Computed values

La3Au3Sb4 (I-43d, No. 220) / r2SCAN+rVV10 / bulk modulus B_0: 82 GPa